Calculated properties

ordered Hg₀.₅Mg₀.₅Se (space group Cmc2₁) by TM -> computed direct band gap 0.990 eV
barium zinc titanium oxide BaZnTi₂O₆ (space group C2/c) by r2SCAN -> hole effective mass mh* at 6° from the (100) normal 1.6 mₑ, hole effective mass along the b axis 2.5 mₑ, effective hole mass along a direction tilted 6° from the c axis 8.6 mₑ